Task: estimate the r²SCAN result for V6RhAl [Pm-3].
Answer: real part of the relative permittivity at 633 nm -6.3 and imaginary relative permittivity (2nk) at 633 nm 33

Q: What does r²SCAN give for Sc8C3OS3 [R-3m, No. 166]?
A: The real part of the relative permittivity at 633 nm is 7.7 and the imaginary relative permittivity (2nk) at 633 nm is 5.4.

Q: What does r²SCAN give for Pd11SrSi [C2/m, No. 12]?
A: The real part of the relative permittivity at 633 nm is -5.3 and the imaginary relative permittivity (2nk) at 633 nm is 20.

Task: estimate the r²SCAN result for Sn6In2Mg [C2/m, No. 12].
Answer: real part of the relative permittivity at 633 nm 15 and imaginary relative permittivity (2nk) at 633 nm 17

Q: What does r²SCAN give for Ag5S2F [Cm, No. 8]?
A: The real part of the relative permittivity at 633 nm is 8.0 and the imaginary relative permittivity (2nk) at 633 nm is 7.1.

Q: What does r²SCAN give for CaRh2In2 [P4/mbm]?
A: The real part of the relative permittivity at 633 nm is -2.8 and the imaginary relative permittivity (2nk) at 633 nm is 15.

Q: What does r2SCAN+U give for orthorhombic Ruddlesden–Popper Ni3La4O10 [Cmce, No. 64]?
A: The real part of the relative permittivity at 633 nm is 2.5 and the imaginary relative permittivity (2nk) at 633 nm is 1.9.

Q: What does r²SCAN give for AuCu3-type In3Yb?
A: The real part of the relative permittivity at 633 nm is -28 and the imaginary relative permittivity (2nk) at 633 nm is 24.

Task: estimate the r²SCAN result for AlTaHf2B8 [P6/mmm, No. 191].
Answer: real part of the relative permittivity at 633 nm 4.2 and imaginary relative permittivity (2nk) at 633 nm 23

Task: estimate the r²SCAN result for ordered VW2.5Mo2.5 [C2/m, No. 12].
Answer: real part of the relative permittivity at 633 nm -0.21 and imaginary relative permittivity (2nk) at 633 nm 27

Q: What does r²SCAN give for ordered TiNiCuGa0.5Al0.5 [P-4m2, No. 115]?
A: The real part of the relative permittivity at 633 nm is 6.2 and the imaginary relative permittivity (2nk) at 633 nm is 13.

Task: estimate the r²SCAN result for BaLa(BO3)2 [R-3].
Answer: real part of the relative permittivity at 633 nm 1.2 and imaginary relative permittivity (2nk) at 633 nm 0.65